Simulation summary

Cd2RbCsSb2 (P4mm); mBEEF; volume of the unit cell (6 atoms): 219.0 Å³; volume per atom: 36.49 Å³
Al5InY6 (Immm); r²SCAN; volume of the unit cell (Z = 2): 574.3 Å³
Ga5PtZr (P4/mmm); DFT-LDA; cell volume (7 atoms): 116.7 Å³
SnPbMg2Li4 (P-4m2); r²SCAN; cell volume: 158.2 Å³; number of formula units Z: 1
Mg2Cd2SeTe3 (Pm); vdW-DF3-opt2; cell volume: 261.7 Å³; number of atoms in the cell: 8
antifluorite sodium selenide; PBE0; unit-cell volume: 313.7 Å³; number of atoms in the cell: 12
La2Ru2SiGe (Imma); r²SCAN; cell volume V: 526.2 Å³; number of formula units Z: 4; volume per atom: 21.92 Å³
MnFeHfSi2 (I-4m2); HSE (remark: doubtful: it relaxed to a cell whose proportions differ from the given one's by over 8%); conventional cell volume: 148.3 Å³; number of formula units Z: 2; volume per atom: 14.83 Å³
RbFeMo2O8 (rubidium iron molybdate) (P-3m1); DFT-LDA; unit cell volume (12 atoms): 185.5 Å³
CoRhMnSi (F-43m); r²SCAN; volume of the conventional unit cell: 194.7 Å³; number of atoms in the cell: 16; volume per atom: 12.17 Å³
WZrS2Te2 (P3m1); r2SCAN+rVV10; unit cell volume (Z = 1): 143.5 Å³
InFe3 (Pm-3m); GGA-PBE; conventional cell volume (Z = 1): 55.33 Å³